Simulation summary

## Hf3Co2Ni in Cmmm
DFT (r2SCAN) results
spontaneous magnetization: 0.069 T
Fermi-level spin polarization: 7 %

## SrLa7Cu4Sn4O24 in Pm
hybrid DFT (HSE06) results
largest unsigned sphere-projected magnetic moment among copper sites: 0.94 μB
largest unsigned sphere-projected magnetic moment among oxygen sites: 0.13 μB

## C11H15CuN3O5 in P-1
r2SCAN+rVV10 results
mean net atomic charge of N from Bader analysis: -1.31 e
mean net atomic charge of H from Bader analysis: 0.25 e
mean net atomic charge of Cu from Bader analysis: 1.18 e
mean net atomic charge of C from Bader analysis: 0.48 e
mean net atomic charge of O from Bader analysis: -1.25 e

## L12 Fe3Ga
DFT (PBEsol) results
intrinsic resistivity at 300 K: 22 μΩ cm

## Pb2IrO6 in P42/mnm, neutral oxygen vacancy
DFT (r2SCAN) results
vacancy-induced change in total magnetic moment: -0.23 μB

## InSiTe3 in C2/m, bromine incorporated on the tellurium sublattice, Wyckoff site 8j, x = 0.24, y = 0.17, z = 0.74, optimal growth conditions for forming the defect
r2SCAN+rVV10 with HSE06 band edges results
remark: further charges may be stable
formation energy at the VBM for charge state +1: -0.35 eV
formation energy at the VBM for charge state 0: 0.71 eV

## SrGaZr2N4 in Cmcm
DFT (r2SCAN) results
magnitude of the Ga quadrupole coupling constant: 9.75 MHz
highest zero-field quadrupole resonance frequency of the Ga nuclei: 5.50 MHz
EFG Vzz (Zr): 4.28 ×10²¹ V/m²
electric field gradient asymmetry η at the zirconium nucleus: 0.82
magnitude of the Zr quadrupole coupling constant: 18.2 MHz
highest zero-field quadrupole resonance frequency of the Zr nuclei: 4.96 MHz

## Ca2Ir2Ga in C2/c
DFT (r2SCAN) results
volume-normalized absorption cross section of a small nanosphere in water (400–700 nm): 14 μm²/μm³
volume-normalized absorption cross section of a small nanosphere in water (700–1350 nm): 6.3 μm²/μm³